At the DFT-r2SCAN level, HfSe3 (space group P21/m) shows a total spin moment per formula unit of 0.00 μB.

According to DFT-HSE06, BeCaFeO6Sr (space group F-43m) (remark: another spin order may be lower) has a total spin moment per formula unit of 4.0 μB.

At the r²SCAN+rVV10 level, zinc blende lithium chloride shows a total spin moment per formula unit of 0.00 μB.

According to DFT-PBEsol, ZrVN2 (zirconium vanadium nitride) (space group P-3m1) has a total spin moment per formula unit of 0.19 μB.

According to r²SCAN+rVV10, Cu2CdSn3S8 (copper cadmium tin sulfide) (space group P4332) has a total spin moment per formula unit of 0.00 μB.

At the r²SCAN+rVV10 level, BaF5IPb2 (space group P4/nmm) shows a total spin moment per formula unit of 0.00 μB.

At the r²SCAN+rVV10 level, GdTh2OsSb2 (gadolinium thorium osmium antimonide) (space group P63/mmc) shows a total spin moment per formula unit of 7.8 μB.

According to DFT-r2SCAN, wurtzite InN (space group P63mc) has a total spin moment per formula unit of 0.00 μB.

According to DFT-HSE06, Ba3SnTe4 (barium tin telluride) (space group Cmm2) has a total spin moment per formula unit of 0.00 μB.

At the DFT-r2SCAN level, CuTiON (space group R3m) shows a total spin moment per formula unit of 0.00 μB.

At the DFT-PBE level, HfCoNiSi2 (space group I-4m2) shows a total spin moment per formula unit of 0.48 μB.

At the DFT-HSE06 level, intermetallic CrAl3 (space group I4/mmm) (remark: not the ground state) shows a total spin moment per formula unit of 2.81 μB.

At the DFT-PBEsol level, ErZr2Ga4 (space group I4/mmm) (remark: another spin order may be lower) shows a total spin moment per formula unit of 2.59 μB.

At the DFT-HSE06 level, intermetallic ErMnCo4 (space group F-43m) (remark: another spin order may be lower) shows a total spin moment per formula unit of 13.46 μB.

According to r²SCAN+U+rVV10, Rb2AgFeCl6 (rubidium silver iron chloride) (space group C2/m) has a total spin moment per formula unit of 0.00 μB.

At the DFT-PBEsol level, Mn10Ga3Ge3 (space group P-62m) shows a total spin moment per formula unit of 25.70 μB.

At the r²SCAN+rVV10 level, Tb5Te7 (terbium telluride) (space group C2/m) (remark: 4f moments left out) shows a total spin moment per formula unit of 0.00 μB.

According to r²SCANh, Magnéli phase O29W10 has a total spin moment per formula unit of 0.00 μB.

According to r²SCAN+rVV10, Mg4STe3 (space group P-43m) has a total spin moment per formula unit of 0.00 μB.

According to r²SCAN+rVV10, ilmenite-type potassium metaantimonate has a total spin moment per formula unit of 0.00 μB.

At the r²SCAN+rVV10 level, intermetallic Cs4HgBi2 (space group P21/m) shows a total spin moment per formula unit of 0.00 μB.

According to DFT-r2SCAN, AgCrTiS4 (silver chromium titanium sulfide) (space group P21/m) has a total spin moment per formula unit of 0.00 μB.

According to DFT (LDA), NaMoIn2F6 (sodium molybdenum indium fluoride) (space group I4/mmm) (remark: another spin order may be lower) has a total spin moment per formula unit of 3.0 μB.

According to AM05, AgBr3Cl3KRe (space group P1) (remark: another spin order may be lower) has a total spin moment per formula unit of 3.00 μB.

According to DFT-HSE06, intermetallic Rh3Co7 (space group Amm2) (remark: another spin order may be lower) has a total spin moment per formula unit of 15.96 μB.

At the r²SCAN+rVV10 level, intermetallic Pt7Cu5 (space group C2/m) shows a total spin moment per formula unit of 0.00 μB.

According to DFT-r2SCAN, Ge4Ru3Sb3 (space group Im-3m) has a total spin moment per formula unit of 0.00 μB.

According to DFT-r2SCAN, ruthenium monoboride (space group P63/mmc) has a total spin moment per formula unit of 0.00 μB.

According to r²SCAN+rVV10, La5NiTe2 (space group Pbam) has a total spin moment per formula unit of 1.77 μB.

At the DFT (LDA) level, manganese monoboride (space group Cmcm) (remark: doubtful: the pseudopotential, basis or grid may have caused an error) shows a total spin moment per formula unit of 1.77 μB.

At the DFT-PBEsol level, RuB2 (space group Pmmn) shows a total spin moment per formula unit of 0.00 μB.

At the DFT-r2SCAN level, Na2O6Zr (space group P-62m) shows a total spin moment per formula unit of 0.00 μB.